Computed values

crystal & space group & case & functional & remark & result \\
\hline
monoclinic BaNi(PO$_{4}$)$_{2}$ & #12 & - & r2SCAN+U & - & shear modulus 51.5 GPa; Young's modulus 127 GPa; Poisson ratio 0.23; density 4.22 g/cm³; hydrostatic bulk modulus 70.2 GPa; universal anisotropy index 0.68 \\
Li2CN2 & I4/mmm & Mg on Li's site & r2SCAN with HSE06 band edges & further charges may be stable & unpaired electrons (charge +1) 0.00; unpaired electrons (charge 0) 1 \\